[r2SCAN] CaPt₃O₄ [Pm-3n, cubic]: density of states at the Fermi level with spin-orbit coupling = 0.13 per eV per atom, cohesion energy calculated with SO coupling = 4.84 eV per atom
[r2SCAN] Ta₅Mo₄Pt [P4/mmm, tetragonal]: density of states at the Fermi level with spin-orbit coupling = 0.54 per eV per atom
[r2SCAN] Ca2Pt3AuSi4 [P-4m2]: density of states at the Fermi level with spin-orbit coupling = 0.36 per eV per atom
[r2SCAN] Mg₄TaPt₅ [P4/mmm, tetragonal]: density of states at the Fermi level with spin-orbit coupling = 0.34 per eV per atom, cohesion energy calculated with SO coupling = 4.83 eV per atom
[r2SCAN] ScHf₄N₅ [I4/m, tetragonal]: density of states at the Fermi level with spin-orbit coupling = 0.28 per eV per atom, cohesion energy calculated with SO coupling = 7.18 eV per atom
[r2SCAN] Sc2MgAg2Au2In [P-4m2]: density of states at the Fermi level with spin-orbit coupling = 0.46 per eV per atom
[r2SCAN] V₂MnIr₃ [Cmmm, orthorhombic]: density of states at the Fermi level with spin-orbit coupling = 0.61 per eV per atom, cohesion energy calculated with SO coupling = 5.82 eV per atom
[r2SCAN] La₆RhIr₂Pd [R3, rhombohedral]: density of states at the Fermi level with spin-orbit coupling = 0.67 per eV per atom